When hafnium vanadium telluride (Hf2VTe6) (#12) is calculated with optB88-vdW, the unit cell volume (Z = 2) is 550.6 Å³.